Within DFT (r2SCAN), CaLa2Rh4As3 (P-4m2) (remark: metallic, and in good metals electrons carry most of the heat) is found to have a bulk over shear modulus of 2.79, a longitudinal sound speed of 4.43 km/s, a transverse sound speed of 2.18 km/s, a mean sound speed of 2.45 km/s, a Debye temperature of 270 K and a minimum lattice thermal conductivity of 0.67 W/(m K).
Sc2CuSi (P21/m) was studied in DFT (r2SCAN) (remark: metallic, and in good metals electrons carry most of the heat), where its bulk over shear modulus equals 1.72, its longitudinal sound speed equals 6.40 km/s, its transverse sound speed equals 3.66 km/s, its mean sound speed equals 4.07 km/s, its Debye temperature equals 461 K and its minimum lattice thermal conductivity equals 1.1 W/(m K).
Within DFT (r2SCAN), Mg3Rh2PdSn3 (P-62m) (remark: metallic, and in good metals electrons carry most of the heat) is found to have a bulk over shear modulus of 2.38, a longitudinal sound speed of 4.62 km/s, a transverse sound speed of 2.40 km/s, a mean sound speed of 2.68 km/s, a Debye temperature of 306 K and a minimum lattice thermal conductivity of 0.77 W/(m K).
Within r2SCAN+rVV10, NbNi2Te3 (P21/m) (remark: metallic, and in good metals electrons carry most of the heat) is found to have a bulk over shear modulus of 1.91, a longitudinal sound speed of 2.99 km/s, a transverse sound speed of 1.66 km/s, a mean sound speed of 1.85 km/s, a Debye temperature of 194 K and a minimum lattice thermal conductivity of 0.44 W/(m K).
Within DFT (r2SCAN), SrB2S4 (Cccm) is found to have a bulk over shear modulus of 1.68, a longitudinal sound speed of 5.50 km/s, a transverse sound speed of 3.17 km/s, a mean sound speed of 3.52 km/s, a Debye temperature of 388 K and a minimum lattice thermal conductivity of 0.91 W/(m K).
Within DFT (r2SCAN), Ir5PtAl6 (Cmmm) (remark: metallic, and in good metals electrons carry most of the heat) is found to have a bulk over shear modulus of 2.09, a longitudinal sound speed of 5.43 km/s, a transverse sound speed of 2.93 km/s, a mean sound speed of 3.27 km/s, a Debye temperature of 408 K and a minimum lattice thermal conductivity of 1.1 W/(m K).
Within DFT (r2SCAN), ScAl3 (I4/mmm) (remark: metallic, and in good metals electrons carry most of the heat) is found to have a bulk over shear modulus of 1.27, a longitudinal sound speed of 7.86 km/s, a transverse sound speed of 4.87 km/s, a mean sound speed of 5.37 km/s, a Debye temperature of 618 K and a minimum lattice thermal conductivity of 1.5 W/(m K).
Hf2V2Rh (I4/mmm) was studied in DFT (r2SCAN) (remark: metallic, and in good metals electrons carry most of the heat), where its bulk over shear modulus equals 2.30, its longitudinal sound speed equals 4.44 km/s, its transverse sound speed equals 2.33 km/s, its mean sound speed equals 2.61 km/s, its Debye temperature equals 303 K and its minimum lattice thermal conductivity equals 0.77 W/(m K).
Ba3Zn5In2O11 (F-43m) was studied in DFT (r2SCAN), where its bulk over shear modulus equals 2.39, its longitudinal sound speed equals 5.25 km/s, its transverse sound speed equals 2.72 km/s, its mean sound speed equals 3.04 km/s, its Debye temperature equals 374 K and its minimum lattice thermal conductivity equals 1.0 W/(m K).
CaNi2Al9 (P6/mmm) was studied in DFT (r2SCAN) (remark: metallic, and in good metals electrons carry most of the heat), where its bulk over shear modulus equals 1.66, its longitudinal sound speed equals 7.06 km/s, its transverse sound speed equals 4.08 km/s, its mean sound speed equals 4.53 km/s, its Debye temperature equals 523 K and its minimum lattice thermal conductivity equals 1.3 W/(m K).
HfFeCoB2 (I-4m2) was studied in DFT (r2SCAN) (remark: metallic, and in good metals electrons carry most of the heat), where its bulk over shear modulus equals 1.49, its longitudinal sound speed equals 6.37 km/s, its transverse sound speed equals 3.79 km/s, its mean sound speed equals 4.20 km/s, its Debye temperature equals 574 K and its minimum lattice thermal conductivity equals 1.6 W/(m K).
Within DFT (r2SCAN), Sr3MgZn (Cmcm) (remark: metallic, and in good metals electrons carry most of the heat) is found to have a bulk over shear modulus of 1.53, a longitudinal sound speed of 3.38 km/s, a transverse sound speed of 2.00 km/s, a mean sound speed of 2.21 km/s, a Debye temperature of 197 K and a minimum lattice thermal conductivity of 0.37 W/(m K).